Computed values

Formula; Symmetry; Case; Method; Remark; Result
Y5Si4; Pnma; dilute Ga solute; DFT (r2SCAN); it replaces Si; "solution energy E_sol at solute saturation 0.08 eV; volume difference relative to the pure host 2.9 Å³ per solute atom"
TlPbGaF6; P312; -; DFT (r2SCAN); -; "E_hull 65 meV atom⁻¹; cohesive energy per atom 3.99 eV/atom; crystal density 5.83 g/cc; formation energy with SOC -2.482 eV/atom"
IrBiTe; P213; -; hybrid DFT (HSE06); -; calculated direct band gap 1.274 eV
NaSr2BiO; P4/mmm; -; r²SCAN+rVV10; -; "mh (∥ ab) 0.65 m0; hole effective mass along the c axis 0.066 m0"